* Ba2CaTaO6 (space group C2/m): MS1 volume of the unit cell 312.4 Å³, number of atoms in the cell 20
* Ti3VMoC5 (space group Cm): WC volume of the unit cell 195.5 Å³, number of atoms in the cell 20, volume per atom 9.773 Å³
* NaCaLaF6 (space group P3): PBEsol volume of the unit cell (Z = 1) 118.4 Å³, volume per atom 13.15 Å³
* orthorhombic perovskite SrRhO3: r²SCAN volume of the unit cell (20 atoms) 242.8 Å³
* Ti5O7N2 (space group C2/m): HSE06 volume of the unit cell (Z = 2) 317.8 Å³
* La2Pd3Si (space group Pmm2): r²SCAN volume of the unit cell (Z = 1) 133.8 Å³
* HfZrFeSi2 (space group C2/m): r²SCAN volume of the unit cell 319.6 Å³, number of atoms in the cell 20
* Ti2SnO6 (space group P-31m): r²SCAN volume of the unit cell 96.75 Å³, number of atoms in the cell 9